DFT results

Formula, Space group, Functional, ΔHf [eV per atom]
PbCd3S4, I-42m, SevenNet-0+D3(BJ) (machine-learned potential), -0.61